When SnZnSe<sub>2</sub> [No. 160] is calculated with LDA, the unit cell volume (hexagonal axes, Z = 3) is 307.2 Å³.

When HfCoV<sub>2</sub>Ge<sub>2</sub> [No. 107] is calculated with r²SCAN, the unit cell volume (Z = 2) is 180.9 Å³.

We ran r²SCAN+D3(BJ) on In<sub>3</sub>Ga<sub>3</sub>S<sub>2</sub>Se<sub>4</sub> [No. 8] and found that its unit cell volume is 627.5 Å³, its number of formula units Z is 2 and its volume per atom is 26.14 Å³.

When wurtzite aluminum monophosphide [No. 186] is calculated with r²SCAN+D3(BJ), the unit cell volume (4 atoms) is 81.23 Å³ and the volume per atom is 20.31 Å³.

We ran GGA-PBEsol on RbTaSe<sub>2</sub> [No. 187] and found that its unit cell volume (Z = 1) is 91.78 Å³ and its volume per atom is 22.95 Å³.

We ran GGA-PBEsol on SrCu<sub>2</sub>SnSe<sub>4</sub> (copper strontium tin selenide) [No. 40] and found that its unit cell volume is 783.5 Å³ and its number of formula units Z is 4.

We ran PET-OMat-S (machine-learned potential) on Li2AgIrCl6 [P-3m1] and found that its unit cell volume is 302.1 Å³ and its number of formula units Z is 1.

We ran GGA-PBEsol on Nb<sub>3</sub>VCr<sub>2</sub>Co<sub>2</sub> [No. 65] and found that its unit cell volume is 429.4 Å³ and its number of formula units Z is 4.

When Nb<sub>2</sub>In<sub>7</sub>C [No. 166] is calculated with r²SCAN, the unit cell volume (hexagonal axes) is 656.4 Å³ and the number of formula units Z is 3.

We ran MACE-MPA-0 (machine-learned potential) on GeSi2O6 [C2/c] and found that its unit cell volume is 407.9 Å³, its number of formula units Z is 4 and its volume per atom is 11.33 Å³.

When HfRh [No. 221] is calculated with GGA-PBEsol, the unit cell volume (Z = 1) is 33.68 Å³.

We ran GGA-PBEsol on RbKSc<sub>2</sub>S<sub>4</sub> [No. 187] and found that its unit cell volume is 182.7 Å³ and its number of formula units Z is 1.